According to BEEF-vdW, La2Sc3LuO9 (P3m1, no. 156) has a unit cell volume (Z = 1) of 203.2 Å³.
According to PBE, fcc titanium has a unit cell volume (4 atoms) of 69.36 Å³ and a volume per atom of 17.34 Å³.
According to AM05, BaSr2SnO (P4/mmm, no. 123) has a unit cell volume (Z = 1) of 143.2 Å³ and a volume per atom of 28.64 Å³.
At the PBEsol level, TiNi4Au (F-43m) shows a unit cell volume of 290.0 Å³, a number of atoms in the cell of 24 and a volume per atom of 12.08 Å³.
At the PET-OMat-S (machine-learned potential) level, BaWN3 (C2/m) shows a unit cell volume (20 atoms) of 346.2 Å³.
According to HSE06, BaHfPb2O6 (P4mm, no. 99) has a unit cell volume (10 atoms) of 148.4 Å³ and a volume per atom of 14.84 Å³.
According to HSE06, Tl2S (P-3m1) has a unit cell volume (Z = 1) of 100.2 Å³.
At the EAM (force field) level, Co5NiCu10 (Amm2, no. 38) shows a unit cell volume (Z = 2) of 368.9 Å³ and a volume per atom of 11.53 Å³.